First-principles data

NiScSi in No. 62; r²SCAN; formation energy per atom -0.91 eV/atom